Computed values

Pt2SnGe2 [C2/m, #12]
functional: r2SCAN
elastic modulus c46: 2.7 GPa

La6As2P3Se [C2/m, #12]
functional: r2SCAN+rVV10
elastic modulus c44: 73.2 GPa
elastic modulus c55: 39.3 GPa
elastic modulus c66: 35.2 GPa
elastic modulus c15: 17.5 GPa
elastic modulus c25: -9.5 GPa
elastic modulus c35: -7.9 GPa

C6H8CdN10O4 [C2/c]
functional: r2SCAN+rVV10
elastic modulus c46: 1.0 GPa

CaY2Ag3 [P4/mmm, #123]
functional: r2SCAN
elastic modulus c11: 88.2 GPa
elastic modulus c12: 41.7 GPa
elastic modulus c13: 43.6 GPa
elastic modulus c33: 86.8 GPa
elastic modulus c44: 26.5 GPa
elastic modulus c66: 32.0 GPa

Tb2OS2 [P21/c]
functional: r2SCAN
elastic modulus c46: -1.1 GPa

SrRu2GeN [Cmcm, #63]
functional: r2SCAN
elastic modulus c44: 58.9 GPa
elastic modulus c55: 80.5 GPa
elastic modulus c66: 70.3 GPa

hexagonal MnPtGa [P6_3/mmc, #194]
functional: r2SCAN
elastic modulus c11: 267 GPa
elastic modulus c12: 163 GPa
elastic modulus c13: 82.2 GPa
elastic modulus c33: 205 GPa
elastic modulus c44: 32.6 GPa

CoGaAlO4 [P4122]
functional: r2SCAN+U
elastic modulus c11: 347 GPa
elastic modulus c12: 98.2 GPa
elastic modulus c13: 166 GPa
elastic modulus c33: 277 GPa
elastic modulus c44: 125 GPa
elastic modulus c66: 55.9 GPa

SrCaZnN2 [I4mm, #107]
functional: r2SCAN
elastic modulus c11: 139 GPa
elastic modulus c12: 32.3 GPa
elastic modulus c13: 43.8 GPa
elastic modulus c33: 206 GPa
elastic modulus c44: 25.1 GPa
elastic modulus c66: 53.3 GPa

Ir5B4 [P6_3/mmc, #194]
functional: r2SCAN
elastic modulus c11: 436 GPa
elastic modulus c12: 283 GPa
elastic modulus c13: 271 GPa
elastic modulus c33: 357 GPa
elastic modulus c44: 190 GPa

MnFeCrO4 [P4_122, #91]
functional: r2SCAN+U
elastic modulus c11: 273 GPa
elastic modulus c12: 115 GPa
elastic modulus c13: 152 GPa
elastic modulus c33: 240 GPa
elastic modulus c44: 82.3 GPa
elastic modulus c66: 43.8 GPa

Sr3SnS4 [Pmm2, #25]
functional: r2SCAN+rVV10 and r2SCAN
elastic modulus c44: 18.0 GPa
elastic modulus c55: 50.3 GPa
elastic modulus c66: 21.1 GPa

Bi2NiSnO6 [P2_1/c, #14]
functional: r2SCAN+U
elastic modulus c44: 85.5 GPa
elastic modulus c55: 72.4 GPa
elastic modulus c66: 52.7 GPa
elastic modulus c15: 3.4 GPa
elastic modulus c25: 1.2 GPa
elastic modulus c35: 1.4 GPa

YSc4Hf [Amm2, #38]
functional: r2SCAN
elastic modulus c11: 104 GPa
elastic modulus c12: 27.6 GPa
elastic modulus c13: 37.0 GPa
elastic modulus c22: 112 GPa
elastic modulus c23: 41.2 GPa
elastic modulus c33: 97.4 GPa

Ba8As5S [I-4, #82]
functional: r2SCAN+rVV10
elastic modulus c11: 70.7 GPa
elastic modulus c12: 18.4 GPa
elastic modulus c13: 17.3 GPa
elastic modulus c33: 66.6 GPa
elastic modulus c44: 13.8 GPa
elastic modulus c66: 16.2 GPa

nickel thiophosphate [C2/m, #12]
functional: r2SCAN+rVV10
elastic modulus c11: 156 GPa
elastic modulus c12: 38.6 GPa
elastic modulus c13: 7.0 GPa
elastic modulus c22: 156 GPa
elastic modulus c23: 7.5 GPa
elastic modulus c33: 37.7 GPa

LiSr2TcH6 [P-3m1, #164]
functional: r2SCAN
elastic modulus c11: 109 GPa
elastic modulus c12: 27.2 GPa
elastic modulus c13: -0.1 GPa
elastic modulus c33: 80.6 GPa
elastic modulus c44: 8.4 GPa
elastic modulus c14: 2.4 GPa

CrSO4·3H2O [Cc]
functional: r2SCAN+U
elastic modulus c11: 53.3 GPa
elastic modulus c12: 27.3 GPa
elastic modulus c13: 31.3 GPa
elastic modulus c22: 60.7 GPa
elastic modulus c23: 28.6 GPa
elastic modulus c33: 106 GPa

Sr2PdSnO6 [P2_1/c, #14]
functional: r2SCAN
elastic modulus c11: 247 GPa
elastic modulus c12: 123 GPa
elastic modulus c13: 123 GPa
elastic modulus c22: 242 GPa
elastic modulus c23: 91.8 GPa
elastic modulus c33: 271 GPa

Zr2Pt2Au [P4/mbm, #127]
functional: r2SCAN
elastic modulus c11: 231 GPa
elastic modulus c12: 146 GPa
elastic modulus c13: 142 GPa
elastic modulus c33: 223 GPa
elastic modulus c44: 61.8 GPa
elastic modulus c66: 71.9 GPa

YMn2O5 [Pbam, #55]
functional: r2SCAN+U
elastic modulus c11: 207 GPa
elastic modulus c12: 111 GPa
elastic modulus c13: 120 GPa
elastic modulus c22: 367 GPa
elastic modulus c23: 118 GPa
elastic modulus c33: 366 GPa

ZrVO4 [C2/m, #12]
functional: r2SCAN+U
elastic modulus c11: 262 GPa
elastic modulus c12: 100 GPa
elastic modulus c13: 111 GPa
elastic modulus c22: 239 GPa
elastic modulus c23: 67.1 GPa
elastic modulus c33: 294 GPa

Li4TaN3 [Ibca, #73]
functional: r2SCAN
elastic modulus c44: 63.4 GPa
elastic modulus c55: 70.7 GPa
elastic modulus c66: 59.4 GPa

Y5Ge3O [P63/mcm]
functional: r2SCAN
elastic modulus c11: 198 GPa
elastic modulus c12: 49.8 GPa
elastic modulus c13: 42.4 GPa
elastic modulus c33: 154 GPa
elastic modulus c44: 59.7 GPa

Li2ReCl6 [R-3, #148]
functional: r2SCAN+rVV10
elastic modulus c11: 52.8 GPa
elastic modulus c12: 13.3 GPa
elastic modulus c13: 6.4 GPa
elastic modulus c33: 25.1 GPa
elastic modulus c44: 6.1 GPa
elastic modulus c14: 0.0 GPa

TaCoGe [F-43m, #216]
functional: r2SCAN
elastic modulus c11: 354 GPa
elastic modulus c12: 132 GPa
elastic modulus c44: 118 GPa

Ba4TeS3 [Cmmm, #65]
functional: r2SCAN+rVV10
elastic modulus c11: 72.4 GPa
elastic modulus c12: 14.3 GPa
elastic modulus c13: 38.8 GPa
elastic modulus c22: 96.3 GPa
elastic modulus c23: 15.1 GPa
elastic modulus c33: 72.2 GPa

CsCl-type LuRh
functional: r2SCAN
elastic modulus c11: 214 GPa
elastic modulus c12: 95.3 GPa
elastic modulus c44: 53.8 GPa

Ca4Hf4O11 [Pm, #6]
functional: r2SCAN
elastic modulus c44: 89.4 GPa
elastic modulus c55: 107 GPa
elastic modulus c66: 79.5 GPa
elastic modulus c15: 0.0 GPa
elastic modulus c25: 1.1 GPa
elastic modulus c35: -0.7 GPa

CrRhPt14 [P4/mmm, #123]
functional: r2SCAN
elastic modulus c11: 379 GPa
elastic modulus c12: 184 GPa
elastic modulus c13: 215 GPa
elastic modulus c33: 336 GPa
elastic modulus c44: 84.2 GPa
elastic modulus c66: 62.8 GPa

InSCl [P2_1/c, #14]
functional: r2SCAN+rVV10
elastic modulus c44: 22.1 GPa
elastic modulus c55: 10.9 GPa
elastic modulus c66: 12.3 GPa
elastic modulus c15: 0.0 GPa
elastic modulus c25: -8.6 GPa
elastic modulus c35: -10.7 GPa

U2OsC2 [I4/mmm]
functional: r2SCAN
elastic modulus c11: 235 GPa
elastic modulus c12: 179 GPa
elastic modulus c13: 124 GPa
elastic modulus c33: 424 GPa
elastic modulus c44: 46.0 GPa
elastic modulus c66: 96.9 GPa